DFT results

Formula  Space group  Theory  Remark  Result
CdTl2GeSe4  I-42m, #121  r²SCAN+rVV10  -  net magnetic moment 0.00 μB per formula unit
Al3Ni4Li  P4/mmm, #123  r²SCAN  -  total magnetic moment 0.00 μB/formula unit
Am2RbF8  C2/m, #12  r²SCAN  -  total magnetic moment 0.00 μB/formula unit
Mn2GdGe2  I4/mmm, #139  r²SCAN  other calculations of this phase find no net moment  net moment 13.88 μB/formula unit
Ga2IrV3Zr2  Imm2, #44  mBEEF  another spin order may be lower  total spin moment 5.8 μB/formula unit
CuAl2-type FeGe2  -  PBEsol+SOC  other calculations of this phase find no net moment  total magnetic moment per formula unit 1.20 μB
Al4Ni2La13  Immm, #71  r²SCAN  -  total spin moment 0.00 μB per formula unit
ZnFeSrP  P4/nmm, #129  r²SCAN+rVV10  -  total magnetic moment per formula unit 0.00 μ_B
Tl2AcLi  Fm-3m, #225  r²SCAN  -  total spin moment 0.00 μB per formula unit
Mg3B4O  R-3m, #166  r²SCAN  -  magnetic moment per formula unit 0.00 μB
Bi2NiSc4  I4/mcm, #140  r²SCAN  -  net magnetic moment 0.00 μB per formula unit
Fe6Mn2CaSr7O24  Amm2, #38  r²SCAN+U  -  total spin moment 30.01 μB/formula unit